DFT results

| Formula | Symmetry | Theory | Result |
|---|---|---|---|
| Sc2Rh3Si5 | P4/mnc | DFT-r2SCAN | unit cell volume 601.2 Å³; number of atoms in the cell 40 |
| LaSc3O6 | R3 | MACE-MPA-0 (machine-learned potential) | cell volume V (hexagonal axes) 390.0 Å³; number of formula units Z 3 |
| PdNiSi4 | #166 | DFT-PBEsol | cell volume V (hexagonal axes) 260.9 Å³; number of formula units Z 3 |
| In2Al5GaAs5N3 | #6 | DFT-r2SCAN | unit cell volume (Z = 1) 295.7 Å³; volume per atom 18.48 Å³ |
| Li2Ba2ZrSe3S2 | #12 | DFT-r2SCAN | unit cell volume (20 atoms) 507.7 Å³ |
| WBe8Ge4Si3P16 | I-4 | DFT-r2SCAN | unit-cell volume (64 atoms) 1108 Å³ |
| ordered Ga0.25Al0.75P0.75Sb0.25 | #38 | MACE-MPA-0 (machine-learned potential) | unit cell volume (16 atoms) 363.5 Å³; volume per atom 22.72 Å³ |
| CaMo3Se4 | #2 | DFT-r2SCAN | volume of the unit cell (16 atoms) 365.3 Å³ |
| h-indium manganite | #185 | r²SCAN+U | cell volume V (30 atoms) 347.4 Å³ |
| zincblende SiGe | #216 | PW91 | unit cell volume 179.0 Å³; number of formula units Z 4 |
| Ta3FeNi | #67 | DFT-r2SCAN | cell volume 611.1 Å³; number of atoms in the cell 40 |
| VSbO5 | #15 | r²SCAN+U | volume of the unit cell (Z = 4) 403.2 Å³ |
| CoPt4Pd | #123 | PET-OMat-S (machine-learned potential) | cell volume 88.87 Å³; number of formula units Z 1; volume per atom 14.81 Å³ |
| Nb4InSnC2 | #187 | DFT-PBEsol | unit cell volume (8 atoms) 124.1 Å³; volume per atom 15.51 Å³ |
| beryllium | #194 | PET-MAD-S 1.6 (machine-learned potential) | unit cell volume (2 atoms) 15.94 Å³ |
| InB3As4 | #115 | BEEF-vdW | unit cell volume (8 atoms) 138.5 Å³; volume per atom 17.32 Å³ |
| AuNiGa2 | #156 | DFT-PBEsol | unit cell volume 59.93 Å³; number of atoms in the cell 4 |
| CaPtP | P213 | r²SCAN+SOC | cell volume V 240.8 Å³; number of atoms in the cell 12; volume per atom 20.07 Å³ |
| LaBiAl2O6 | #125 | MACE-MPA-0 (machine-learned potential) | volume of the unit cell 223.6 Å³; number of formula units Z 2 |
| TeSeO4 | #5 | rev-vdW-DF2 | unit cell volume (48 atoms) 746.7 Å³ |
| Cu(H3PO4)2(H2PO4)2 | #2 | r²SCAN+rVV10 | volume of the unit cell 284.9 Å³; number of atoms in the cell 31 |
| Cu6ZnBi | Pmm2 | DFT-PBE | unit-cell volume (Z = 1) 116.2 Å³ |
| RhPb2 | #225 | DFT-r2SCAN | unit cell volume 289.4 Å³; number of formula units Z 4 |
| Sr3ZnO | #221 | MACE-MPA-0 (machine-learned potential) | conventional cell volume 139.5 Å³; number of formula units Z 1 |
| Au2RuO6 | #11 | DFT-r2SCAN | volume of the unit cell 294.3 Å³; number of atoms in the cell 18 |
| FeSb | P63/mmc | PET-OMat-S (machine-learned potential) | cell volume V (Z = 2) 69.87 Å³ |
| CuPd2Sn | Fm-3m | DFT-PBEsol | unit-cell volume (16 atoms) 242.3 Å³ |
| ordered CdS0.5Se0.5 | #8 | PET-MAD-S 1.6 (machine-learned potential) | cell volume V 216.2 Å³; number of atoms in the cell 8 |
| tin dioxide | #20 | DFT-PBEsol | unit cell volume (Z = 8) 540.2 Å³ |
| Ni2Cu3 | C2/m | DFT-PBEsol | cell volume (10 atoms) 108.9 Å³ |
| In3Se | #44 | r²SCAN+rVV10 | cell volume (8 atoms) 213.0 Å³ |
| Hf3Ni2IrGa3 | #189 | DFT-r2SCAN | cell volume V 142.4 Å³; number of atoms in the cell 9 |